Computed values

* hexagonal AgGaSc [P-6m2]: r2SCAN meta-GGA density of electronic states g(E) within roughly 0.2 eV on either side of the Fermi level 0.681 states/eV per atom, average v_F 4.394 10⁵ m/s
* Rb3Sn2(SO4)2Cl3 [C2/m]: HSE06 hybrid DFT theoretical energy gap 3.9 eV
* monoclinic BCa2Ir2Si2 [C2/m]: r2SCAN meta-GGA (remark: metallic, and in good metals electrons carry most of the heat) Pugh's ductility index (B/G) 1.68, longitudinal speed of sound 5.08 km/s, transverse elastic wave velocity v_t 2.93 km/s, average sound velocity 3.25 km/s, Θ_D 371 K, amorphous limit of the lattice thermal conductivity 0.90 W/mK
* monoclinic CrCs2RhS4 [C2/c]: HSE06 hybrid DFT magnitude of the largest Cr magnetic moment within atomic spheres 1.43 μ_B, magnitude of the largest Rh magnetic moment within atomic spheres 0.98 μ_B, magnitude of the largest S magnetic moment within atomic spheres 0.11 μ_B
* tetragonal CoCuPt4W2 [P4/mmm]: SevenNet-0 (machine-learned potential) elastic modulus C44 93.23 GPa, polycrystalline Poisson's ratio ν (Hill average) 0.380, polycrystalline P-wave velocity 4.436 km/s, polycrystalline transverse sound velocity 1.949 km/s, Debye temperature from elastic constants 267.1 K
* monoclinic Ag2BaS3SeSi [Cm]: r2SCAN meta-GGA ΔE_hull 7 meV/atom, cohesive energy per atom 4.01 eV atom⁻¹, crystallographic density D_x 4.84 g/cm3
* CrTeS [P3m1], at 600 K: r²SCAN+rVV10 median phonon group velocity (heat-carrying modes, minimum-κ direction) 1.2 km/s, median relaxation time of heat-carrying phonons along the lowest-κ direction 19 ps
* hexagonal AlZr2 [P63/mmc], lattice fixed to that of Ti2Al: r2SCAN meta-GGA lowest zone-center optical phonon frequency (negative if imaginary) 120.4 1/cm
* monoclinic Ag3Cl2F6Os [C2/m]: r2SCAN meta-GGA Bader partial charge averaged over Ag sites 0.70 e, Bader partial charge averaged over Os sites 2.71 e, Bader partial charge averaged over Cl sites -0.54 e, Bader partial charge averaged over F sites -0.62 e
* DyCuSi [P63/mmc]: HSE06 hybrid DFT (remark: 4f levels left out) theoretical energy gap 0.0 eV
* triclinic Be2BiP2SbSn2 [P1]: HSE06 hybrid DFT volume 24 A^3/atom
* Cu(111) on CaTiO3(001) (orthorhombic perovskite structure): r²SCAN+rVV10 (remark: this method failed a lab check: a work of adhesion's change between two substrates) interface separation energy 0.94 J/m2, work of adhesion (capped at twice the metal surface energy) 0.94 J/m2, wetting angle 119 deg